As1 Cd1 Ge1 P1 Sn1 (P1) was studied in HSE06 + SOC, where its undoped conductivity over relaxation time (third, 300 K) equals 0.37 ×10¹⁸ per Ω m s, its undoped conductivity over relaxation time (third, 600 K) equals 1.6 ×10¹⁸ per Ω m s and its undoped conductivity over relaxation time (third, 900 K) equals 3.7 ×10¹⁸ per Ω m s.